[GGA-PBEsol] Ti3Al [P63/mmc], Pd substituting for Al, 1 in 6: energy of substitution = 0.46 eV
[GGA-PBEsol] BaLaAuTe3 [Cmcm], Mg replacing Au, 1 out of 6: energy of substitution = -0.42 eV